Simulation summary

BaY$_2$Sn$_2$Se (Pmmn) by r²SCAN+rVV10 => conventional cell volume 357.5 Å³, number of formula units Z 2